r²SCAN run on Ge4PtSr2Zn3 (P-4m2, #115) finished: plasma frequency ωp = 4.73 eV, root-mean-square Fermi velocity = 7.16 ×10⁵ m/s, figure of merit ρ0λ = 17.4 ×10⁻¹⁶ Ω m², minimum unscreened plasma frequency = 3.19 eV, highest plasma frequency ωp in any direction = 5.34 eV, resistivity scaling figure of merit ρλ for the best axis = 13.7 ×10⁻¹⁶ Ω m²
r²SCAN run on Co9HfMg2 (R-3m, #166) finished: plasma frequency ωp = 4.05 eV, root-mean-square Fermi velocity = 2.97 ×10⁵ m/s, figure of merit ρ0λ = 11.5 ×10⁻¹⁶ Ω m², minimum unscreened plasma frequency = 3.88 eV, highest plasma frequency ωp in any direction = 4.13 eV, resistivity scaling figure of merit ρλ for the best axis = 10.9 ×10⁻¹⁶ Ω m²